DFT results

| compound | symmetry | method | remark | result |
|---|---|---|---|---|
| tetragonal Ba2IrPtN | #123 | HSE06 | - | calculated band gap 0.0 eV |
| monoclinic Co3Se2S2 | #12 | r2SCAN | - | states at the Fermi level 0.022 per eV per atom |
| tetragonal La2Au2In | #127 | r2SCAN | - | quadrupole coupling size (In) 93.4 MHz; highest NQR line (In) 15.6 MHz |
| rhombohedral NiPt2Ag | #160 | r2SCAN | - | interband ε2 (0.5 eV) 60; interband ε2 (0.75 eV) 41; interband ε2 (1 eV) 28; interband ε2 (1.25 eV) 26; interband ε2 (1.5 eV) 21; interband ε2 (2 eV) 16 |
| orthorhombic BaZn2Si | #59 | HSEsol | - | volume 22 Å³ per atom |
| rhombohedral Y2N | #166 | r2SCAN | the crystal is unstable | energy given off on taking up solid Cu 0.72 eV per Cu atom |
| K2Ga3 | I4/mmm | HSE06 | - | calculated band gap 0.7 eV |
| monoclinic Cs2Ag2SrI6 | #12 | r²SCAN+rVV10 | - | electrons per atom (filled shells, Cs 5p) 6.0; band centre from the valence band top (filled shells, Cs 5p) -7.71 eV; electrons per atom (filled shells, Ag 4d) 9.9; band centre from the valence band top (filled shells, Ag 4d) -2.94 eV; electrons per atom (filled shells, I 5p) 5.6; band centre from the valence band top (filled shells, I 5p) -1.47 eV |